Computed values

cubic ZnLiP (F-43m, cubic) by GGA-PBE -> net magnetic moment 0.00 μB per formula unit